TiVOs6B16 [No. 187] / DFT-r2SCAN / magnetic moment: 0.00 μB/formula unit